DFT results

PBEsol run on pyrite-type PtBi2 (space group Pa-3) finished: unit-cell volume (12 atoms) = 303.8 Å³
MS-PBEl run on LiBaSrCuO₄ (space group #47) finished: conventional cell volume = 116.4 Å³, number of atoms in the cell = 8, volume per atom = 14.55 Å³
AM05 run on CaCu₂Si₂ (space group #139) finished: unit-cell volume (Z = 2) = 157.6 Å³
r2SCAN+U run on NaVF₃ (space group #161) finished: volume of the conventional unit cell (hexagonal axes, 30 atoms) = 378.0 Å³
r²SCAN run on HoMnC₂ (space group #38) finished: volume of the conventional unit cell = 100.0 Å³, number of atoms in the cell = 8
r²SCAN run on Ac₃CoO₆ (space group #36) finished: conventional cell volume (40 atoms) = 695.6 Å³, volume per atom = 17.39 Å³
PBEsol run on BaCdCu₂Zn (space group #22) finished: unit-cell volume (Z = 4) = 416.7 Å³
r2SCAN+rVV10 run on Pr₂TiO₅ (space group #62) finished: conventional cell volume = 481.6 Å³, number of formula units Z = 4
r2SCAN+rVV10 run on BaCdSe₂ (space group #62) finished: unit cell volume (16 atoms) = 473.1 Å³
r²SCAN run on Fe₅GaGe₂ (space group #139) finished: unit-cell volume = 205.8 Å³, number of atoms in the cell = 16
PET-OMat-S (machine-learned potential) run on CsRbK₂ZnAs₂ (space group #160) finished: cell volume V (hexagonal axes) = 872.7 Å³, number of formula units Z = 3
r²SCAN run on SrMgGaAl₂ (space group #44) finished: unit cell volume = 228.1 Å³, number of atoms in the cell = 10